First-principles data

Formula & Method & Result \\
\hline
Cu3Sn(001) on P(010) & r2SCAN+rVV10 & d_min (film–substrate) 2.42 Å; interface dipole potential step ΔV 0.07 eV \\
Sn(100) on CdTe(110) & r2SCAN+rVV10 & d_min (film–substrate) 2.96 Å; interface dipole potential step ΔV -0.61 eV \\
Fd-3m NdMg2(110) on F-43m HfPdSn(110) & r2SCAN+rVV10 & d_min (film–substrate) 2.74 Å; interface dipole potential step ΔV -1.05 eV \\
CuAl2(110) on PtP2(100) & r2SCAN+rVV10 & d_min (film–substrate) 2.36 Å; interface dipole potential step ΔV -0.74 eV \\
Cu3Ge(100) on AlInP2(100) [zincblende (110)] & r2SCAN+rVV10 & d_min (film–substrate) 2.33 Å; interface dipole potential step ΔV 0.257 eV \\
I4/mmm Pa(101) on Pnma PbBi2S4(100) & r2SCAN+rVV10 & d_min (film–substrate) 2.68 Å \\
I-42d SiO2(110) on R-3m Sb2Te2Se(0001) & r2SCAN+rVV10 & d_min (film–substrate) 2.59 Å \\
WB(112) on tetragonal PbTiO3(100) & r2SCAN+rVV10 & d_min (film–substrate) 1.43 Å; interface dipole potential step ΔV 0.98 eV \\